Compound & Symmetry & System & Functional & Remark & Result \\
\hline
orthorhombic intermetallic Ni2PdPt & Cmmm & - & r²SCAN & - & principal component of the electric field gradient at the nickel site 1.96 ×10²¹ V/m²; η of the EFG at Ni 0.01; magnitude of e²qQ/h at the Ni site 7.70 MHz; position of the highest-frequency peak in the nickel NQR spectrum 3.85 MHz; η of the EFG at Pd 0.88 \\
monoclinic C8H10CdClN5O2S2 & P2_1 & - & r2SCAN+rVV10 & - & pressure coefficient of the band gap dE_g/dP -41.6 meV/GPa; computed volume deformation potential of the band gap aV 0.82 eV; computed dE_g^dir/d ln V 0.82 eV; bulk modulus B 19.7 GPa \\
triclinic In2ZnSeS3 & P1 & - & r2SCAN+rVV10 & - & NN Zn–S separation 2.34 Å; NN Zn–Se separation 2.46 Å; NN In–S separation 2.47 Å \\
hcp Dy & P63/mmc & - & r²SCAN & - & plasma energy ħω_p 3.32 eV; Fermi velocity vF (rms) 3.98 ×10⁵ m/s; ρλ 18.2 ×10⁻¹⁶ Ω m²; ħω_p,min 3.08 eV; Drude plasma energy (maximum over directions) 3.76 eV; product of resistivity and electron mean free path along the most favourable axis 15.3 ×10⁻¹⁶ Ω m² \\
CoPd6Cu & P4/mmm & - & r²SCAN & - & formation energy -0.02 eV/atom \\
orthorhombic lanthanum ruthenium telluride La5Ru2Te2 & Cmce & - & r2SCAN+rVV10 & - & (ρλ)_max (worst transport axis) 171 ×10⁻¹⁶ Ω m²; transport spin polarization Pt -4 % \\
FeCo8Ir2 & C2/m & - & r²SCAN & - & Fe-3d N(EF) per eV per Fe atom 0.47; Co-3d N(EF) per eV per Co atom 0.71; Ir-5d N(EF) per eV per Ir atom 0.68 \\
trigonal cobalt germanide CoGe4 & P3_121 & - & r²SCAN & - & density of states at the Fermi level 0.22 per eV per atom \\
SrCuNpO5 & P-1 & - & r2SCAN shifted to the HSE06 gap & - & refractive index at 589 nm in a direction 36° from the a axis 2.01; n at 589 nm along the indicatrix axis 21° from the crystallographic c axis 2.10; refractive index n at 11° from [010] (λ = 589 nm) 2.26 \\
cubic magnesium platinum germanide Mg4Pt7Ge6 & Im-3m & - & r²SCAN & - & occupation n_5d per Pt atom 9.0; Pt 5d-band center vs. EF (occupied states) -4.35 eV; occupation n_4s per Ge atom 1.5; Ge 4s-band center vs. EF (occupied states) -9.59 eV; occupation n_4p per Ge atom 3.1; Ge 4p-band center vs. EF (occupied states) -4.51 eV \\
monoclinic strontium scandium aluminum oxide Sr3ScAl2O8 & C2/c & - & HSE & - & computed bandgap 2.23 eV \\
orthorhombic intermetallic HfNiIr & Cmcm & - & r²SCAN & - & interband ε2 averaged over 800–2500 nm 29 \\
ZnTaNbO6 & C2/m & - & r2SCAN0 & - & average volume per atom 11.3 Å^3/atom \\
hexagonal Ru(0001) deposited on rhombohedral InSe(0001) & - & - & r2SCAN+rVV10 with HSE06 band edges & this method failed a lab check: a barrier's change between two metals on one substrate & electron barrier height 0.0144 eV; hole barrier height 1.11 eV \\
Na3GdI3Br3 & R3 & - & r2SCAN+rVV10 shifted to the HSE06 gap & - & photon energy at which the direct absorption coefficient reaches 1 μm⁻¹ 4.49 eV; computed absorption onset energy minus bandgap 0.27 eV; photon energy at which the direct absorption coefficient reaches 10 μm⁻¹ 5.59 eV; α_direct at λ = 589 nm 0.00 per μm; theoretical maximum power conversion efficiency of a 0.5 μm thick solar cell from direct absorption 0.0 % \\
orthorhombic Al3B4N5As2 & Imm2 & - & GGA-PBEsol & - & formation energy -0.59 eV/atom \\
monoclinic bismuth sulfide & C2/m & - & r2SCAN with spin–orbit coupling & The undoped crystal's own electrons and holes change the coefficient by 10 μV/K or more up to 10¹⁹ per cm³ at 600 K and up to 10²⁰ at 900 K, and the second set's often at heavier doping and lower temperature too. Those values, of which some even have their sign reversed, hang on the gap, and on giving electrons and holes the same relaxation time. r2SCAN usually makes a gap too narrow. HSE06 gives these bands a gap of 0.62 eV & undoped Seebeck coefficient at room temperature -349 μV/K; undoped Seebeck coefficient at 600 K -200 μV/K; undoped Seebeck coefficient at 900 K -151 μV/K \\
hexagonal intermetallic BaPd6Ga4 & P-6m2 & - & r²SCAN & - & unscreened Drude ħω_p 3.67 eV; unscreened plasma energy (minimum over polarisation directions) 3.59 eV; lowest plasmon energy ħω_pl 11.77 eV; quasi-static Q_LSPR (−ε1/ε2) at 633 nm 0.20; solar absorptance of an opaque sample 40 %; fraction of daylight transmitted by a 10-nm-thick film 28 % \\
hexagonal Pd2AsTe & P-6m2 & - & r²SCAN & - & occupation n_5s per Te atom 1.8; Te 5s-band center vs. EF (occupied states) -12.03 eV; occupation n_5p per Te atom 4.1; Te 5p-band center vs. EF (occupied states) -4.00 eV \\
monoclinic strontium molybdenum oxide Sr3MoO6 & C2/m & -2.25% uniaxial strain along [010], other dimensions held & HSE & - & nearest-neighbor distance averaged over all atoms 2.074 Å; minimum first-shell distance around Mo 1.903 Å; d_max from Mo to its first coordination shell 1.918 Å \\
orthorhombic barium strontium magnesium selenide BaSrMgSe3 & Pnma & - & r2SCAN+rVV10 & - & density of states effective mass for electrons 0.46 m₀; Nc at room temperature 7.9e+18 cm⁻³; energy of the next conduction band above the lowest one 0.20 eV; hole eff. mass 1.1 m₀; hole DOS mass mdh 1.1 m₀; effective density of states in the valence band at room temperature 3.1e+19 cm⁻³ \\
orthorhombic erbium tin sulfide Er2SnS5 & Imm2 & - & r²SCAN & - & bulk modulus 46 GPa \\
hexagonal zirconium titanium aluminum antimonide Zr6Ti4Al3Sb3 & P-62m & - & r²SCAN & - & average volume of zirconium atoms by Bader partitioning 18.7 Å3; average volume of titanium atoms by Bader partitioning 12.8 Å3; average volume of aluminum atoms by Bader partitioning 22.6 Å3; average volume of antimony atoms by Bader partitioning 28.9 Å3 \\
monoclinic copper molybdate & P2/c & - & r2SCAN+U & - & occupation n_3d per Cu atom 9.1; occupied Cu 3d band center relative to the valence band maximum -3.49 eV; occupation n_4d per Mo atom 3.3; occupied Mo 4d band center relative to the valence band maximum -4.41 eV; occupation n_2p per O atom 4.9; occupied O 2p band center relative to the valence band maximum -2.90 eV \\